Ga2Hf3Ni4Sb2Zr in No. 5 by HSE → average distance d_avg from Sb to the 4 nearest atoms 2.572 angstrom